DFT results

Compound & Space group & System & Functional & Median free path of the heat carriers [nm] & Median group velocity of heat-carrying phonons [km s⁻¹] & Median lifetime of heat-carrying phonons [ps] \\
\hline
GeIrSe & No. 4 & at 300 K & r2SCAN & 100 & 2.7 & 34 \\
Bi$_2$AsS$_2$ & No. 12 & at 600 K & r²SCAN+rVV10 & 11 & 1.5 & 7.4 \\